Calculated properties

Formula	Symmetry	Functional	Result
Ga3AlP2Sb2	R3m	r2SCAN+SOC	unit cell volume (hexagonal axes) 589.6 Å³; number of formula units Z 3
Sr2RhPdBi4	Amm2	r2SCAN+rVV10	unit cell volume (Z = 2) 461.0 Å³
CuNOF4	I4cm	r2SCAN+rVV10	unit cell volume 361.2 Å³; number of atoms in the cell 28; volume per atom 12.90 Å³
CrB-type YSi	Cmcm	PET-OMat-S (machine-learned potential)	unit cell volume 173.6 Å³; number of formula units Z 4